{"formula": "Ti6C5F", "sg": "C2/m", "xc": "r2SCAN meta-GGA", "net magnetic moment [μB per formula unit]": 0.00}
{"formula": "rhombohedral Mn₂ZrTiO₆", "sg": "R3, rhombohedral", "xc": "RPBE", "remark": "not the ground state", "net magnetic moment [μB per formula unit]": 10.0}
{"formula": "orthorhombic Pd₁₃Zn₃", "sg": "Amm2, orthorhombic", "xc": "r2SCAN meta-GGA", "net magnetic moment [μB per formula unit]": 0.00}
{"formula": "CsAuTe", "sg": "R-3c", "xc": "r2SCAN+rVV10", "net magnetic moment [μB per formula unit]": 0.00}
{"formula": "monoclinic SrBeScF₇", "sg": "P2₁/m, monoclinic", "xc": "r2SCAN meta-GGA", "net magnetic moment [μB per formula unit]": 0.00}
{"formula": "trigonal Nb₂S₃", "sg": "P-31m, trigonal", "xc": "DFT (PBEsol)", "net magnetic moment [μB per formula unit]": 0.00}
{"formula": "tetragonal CoNi₂Cu₂", "sg": "I4/mmm, tetragonal", "xc": "WC", "remark": "other calculations of this phase find no net moment", "net magnetic moment [μB per formula unit]": 2.75}
{"formula": "monoclinic K₃MnO₃", "sg": "P2₁/c, monoclinic", "xc": "r2SCAN+U", "net magnetic moment [μB per formula unit]": 0.00}